* L12 Ni3Ge [Pm-3m]: GGA-PBEsol unit cell volume 43.96 Å³, number of atoms in the cell 4